Formula  Space group  System  Method  Remark  Result
LiNiAcF6  P312  -  HSE06 hybrid DFT  -  largest sphere-integrated Ni moment magnitude 1.76 μB
Be2Sn2As3P  C2  electrons  r²SCAN + spin-orbit coupling  The undoped crystal's own electrons and holes change the coefficient by 10 μV/K or more up to 10¹⁸ per cm³ at 900 K, and the second set's often at heavier doping and lower temperature too. Those values hang on the gap, and on giving electrons and holes the same relaxation time. r2SCAN usually makes a gap too narrow. HSE06 gives these bands a gap of 1.26 eV  max. power factor/τ (T = 300 K) 13 ×10¹⁰ W/(m K² s); max. power factor/τ (T = 600 K) 46 ×10¹⁰ W/(m K² s); max. power factor/τ (T = 900 K) 90 ×10¹⁰ W/(m K² s)